First-principles data

When p-type transport in RbSb$_2$Se$_4$ in P-1 is calculated with r2SCAN + SOC (remark: The undoped crystal's own electrons and holes change the coefficient by 10 μV/K or more up to 10¹⁸ per cm³ at 900 K, and the second set's often at heavier doping and lower temperature too. Those values hang on the gap, and on giving electrons and holes the same relaxation time. r2SCAN usually makes a gap too narrow. HSE06 gives these bands a gap of 1.56 eV), the thermoelectric power at 900 K and a carrier density of 1e+18 cm⁻³ is 638 uV/K, the thermoelectric power at 900 K and a carrier density of 1e+19 cm⁻³ is 469 uV/K, the thermoelectric power at 900 K and a carrier density of 1e+20 cm⁻³ is 273 uV/K and the thermoelectric power at 900 K and a carrier density of 1e+21 cm⁻³ is 99 uV/K.